DFT results

Task: estimate the r²SCAN+rVV10 result for Br4Cs2Se (space group I4/mmm).
Answer: E_hull 59 meV/atom, E_coh 2.70 eV/atom and density 3.83 g/cm^3

Task: estimate the r²SCAN+rVV10 result for Ag2Sc2Se6U (space group C2/m).
Answer: E_hull 33 meV/atom, E_coh 4.68 eV/atom, density 6.28 g/cm^3 and DFT+SOC formation energy -1.316 eV/atom